Calculated properties

| formula | symmetry | theory | result |
|---|---|---|---|
| ZnSiAsP | Cc, monoclinic | r2SCAN | elastic constant (C11) 164 GPa; elastic constant (C12) 28.9 GPa; elastic constant (C13) 61.9 GPa; elastic constant (C22) 163 GPa; elastic constant (C23) 61.9 GPa; elastic constant (C33) 133 GPa |
| Mo2Co3Ir3 | Amm2, orthorhombic | r2SCAN | electrons per atom (filled shells, Mo 4d) 5.3; band centre from the Fermi level (filled shells, Mo 4d) -3.46 eV; electrons per atom (filled shells, Co 3d) 7.7; band centre from the Fermi level (filled shells, Co 3d) -2.41 eV; electrons per atom (filled shells, Ir 5d) 7.8; band centre from the Fermi level (filled shells, Ir 5d) -4.08 eV |